DFT results

Formula	Symmetry	Theory	⟨V_Bader⟩(Mo) [Å³]	⟨V_Bader⟩(Mn) [Å³]	⟨V_Bader⟩(Pd) [Å³]
MoMn3Pd12	P4/mmm	r²SCAN	13.3	11.0	16.0